| compound | space group | theory | adsorption energy of intact CH4 (r²SCAN) [eV] |
|---|---|---|---|
| Rh5Ge3 (100) | Pbam, #55 | r²SCAN | -0.34 |